Computed values

Ta3Au (P4/mmm) | DFT-r2SCAN | formation energy relative to the convex hull 71 meV atom⁻¹ | atomisation energy per atom 6.87 eV per atom | density of states at the Fermi level 0.83 per eV per atom | bare linear specific-heat coefficient γ_b 7.84 mJ/(mol K²) | volumetric mass density 17.31 g/cm^3 | spin-orbit-corrected formation energy per atom -0.066 eV per atom
Pd8P2S (C2/m) | DFT-r2SCAN | formation energy relative to the convex hull 97 meV atom⁻¹ | atomisation energy per atom 4.23 eV per atom | density of states at the Fermi level 0.52 per eV per atom | bare linear specific-heat coefficient γ_b 13.4 mJ/(mol K²) | volumetric mass density 9.68 g/cm^3
BaPd4Bi12 (Im-3) | r2SCAN+rVV10 | formation energy relative to the convex hull 6 meV atom⁻¹ | atomisation energy per atom 3.27 eV per atom | density of states at the Fermi level 0.57 per eV per atom | bare linear specific-heat coefficient γ_b 22.8 mJ/(mol K²) | volumetric mass density 10.45 g/cm^3 | spin-orbit-corrected formation energy per atom -0.262 eV per atom
Ta3Nb8 (C2/m) | DFT-r2SCAN | formation energy relative to the convex hull 3 meV atom⁻¹ | atomisation energy per atom 6.85 eV per atom | density of states at the Fermi level 1.35 per eV per atom | bare linear specific-heat coefficient γ_b 35.0 mJ/(mol K²) | volumetric mass density 10.77 g/cm^3 | spin-orbit-corrected formation energy per atom -0.003 eV per atom
LaNi4Au (F-43m) | DFT-r2SCAN | formation energy relative to the convex hull 114 meV atom⁻¹ | atomisation energy per atom 4.55 eV per atom | density of states at the Fermi level 0.78 per eV per atom | bare linear specific-heat coefficient γ_b 11.04 mJ/(mol K²) | volumetric mass density 10.64 g/cm^3 | spin-orbit-corrected formation energy per atom -0.228 eV per atom
Sc4Ag3Al (P4/mmm) | DFT-r2SCAN | formation energy relative to the convex hull 1 meV atom⁻¹ | atomisation energy per atom 3.86 eV per atom | density of states at the Fermi level 0.66 per eV per atom | bare linear specific-heat coefficient γ_b 12.48 mJ/(mol K²) | volumetric mass density 5.56 g/cm^3
TlCuPdCl5 (C2/c) | r2SCAN+U+rVV10 | formation energy relative to the convex hull 61 meV atom⁻¹ | density of states at the Fermi level 0.18 per eV per atom | bare linear specific-heat coefficient γ_b 3.52 mJ/(mol K²) | volumetric mass density 4.71 g/cm^3 | spin-orbit-corrected formation energy per atom -0.748 eV per atom
SrNiZn2 (R3m) | DFT-r2SCAN | formation energy relative to the convex hull 19 meV atom⁻¹ | atomisation energy per atom 2.58 eV per atom | density of states at the Fermi level 0.52 per eV per atom | bare linear specific-heat coefficient γ_b 4.96 mJ/(mol K²) | volumetric mass density 5.52 g/cm^3
SrLa2Zn (P4mm) | DFT-r2SCAN | formation energy relative to the convex hull 82 meV atom⁻¹ | atomisation energy per atom 2.88 eV per atom | density of states at the Fermi level 0.94 per eV per atom | bare linear specific-heat coefficient γ_b 8.92 mJ/(mol K²) | volumetric mass density 5.08 g/cm^3
CuAu4Zn3 (I4/mmm) | DFT-r2SCAN | formation energy relative to the convex hull 4 meV atom⁻¹ | atomisation energy per atom 2.94 eV per atom | density of states at the Fermi level 0.26 per eV per atom | bare linear specific-heat coefficient γ_b 4.88 mJ/(mol K²) | volumetric mass density 14.19 g/cm^3 | spin-orbit-corrected formation energy per atom -0.196 eV per atom
ZnGa8Al2 (C2/m) | DFT-r2SCAN | formation energy relative to the convex hull 108 meV atom⁻¹ | atomisation energy per atom 2.74 eV per atom | density of states at the Fermi level 0.34 per eV per atom | bare linear specific-heat coefficient γ_b 8.8 mJ/(mol K²) | volumetric mass density 5.77 g/cm^3
VTe4 (P4/nbm) | r2SCAN+rVV10 | formation energy relative to the convex hull 112 meV atom⁻¹ | atomisation energy per atom 3.21 eV per atom | density of states at the Fermi level 0.20 per eV per atom | bare linear specific-heat coefficient γ_b 2.35 mJ/(mol K²) | volumetric mass density 6.57 g/cm^3 | spin-orbit-corrected formation energy per atom -0.213 eV per atom
NiRh2 (Cmcm) | DFT-r2SCAN | formation energy relative to the convex hull 39 meV atom⁻¹ | atomisation energy per atom 5.14 eV per atom | density of states at the Fermi level 1.34 per eV per atom | bare linear specific-heat coefficient γ_b 9.45 mJ/(mol K²) | volumetric mass density 11.34 g/cm^3
La8PtSe4S3 (R-3m) | r2SCAN+rVV10 | formation energy relative to the convex hull 10 meV atom⁻¹ | atomisation energy per atom 5.96 eV per atom | density of states at the Fermi level 0.52 per eV per atom | bare linear specific-heat coefficient γ_b 19.7 mJ/(mol K²) | volumetric mass density 6.58 g/cm^3 | spin-orbit-corrected formation energy per atom -2.205 eV per atom
Ag4Mn3Te8 (R-3m) | r2SCAN+rVV10 | formation energy relative to the convex hull 45 meV atom⁻¹ | atomisation energy per atom 3.11 eV per atom | density of states at the Fermi level 0.52 per eV per atom | bare linear specific-heat coefficient γ_b 18.3 mJ/(mol K²) | volumetric mass density 6.75 g/cm^3 | spin-orbit-corrected formation energy per atom -0.234 eV per atom
Cr4TiTe8 (P-3m1) | r2SCAN+rVV10 | formation energy relative to the convex hull 15 meV atom⁻¹ | atomisation energy per atom 3.60 eV per atom | density of states at the Fermi level 0.21 per eV per atom | bare linear specific-heat coefficient γ_b 6.2 mJ/(mol K²) | volumetric mass density 6.42 g/cm^3 | spin-orbit-corrected formation energy per atom -0.523 eV per atom